HfZrTiPtAu2Al3 [Pm] was studied in PBEsol, where its unit cell volume equals 155.3 Å³, its number of atoms in the cell equals 9 and its volume per atom equals 17.26 Å³. Ga3AlN4 [Pm] was studied in PBEsol, where its unit cell volume (8 atoms) equals 89.19 Å³. Mg5Sn(CN2)6 [P-3m1] was studied in r2SCAN, where its unit cell volume equals 277.7 Å³ and its number of formula units Z equals 1. Within PBE, Pt2RhGa [P4/nmm] is found to have a unit cell volume (Z = 2) of 119.6 Å³. perovskite CdVO3 [Pnma] was studied in r2SCAN, where its unit cell volume equals 211.2 Å³ and its number of atoms in the cell equals 20. Within PBEsol, TaWSi2C4 [P3m1] is found to have a unit cell volume (8 atoms) of 94.40 Å³. LiIr2Si [Fm-3m] was studied in rMS-RPBEl, where its unit cell volume equals 191.8 Å³ and its number of formula units Z equals 4. Within r2SCAN, Sr5P2O2 [Pbam] is found to have a unit cell volume of 443.3 Å³ and a number of atoms in the cell of 18.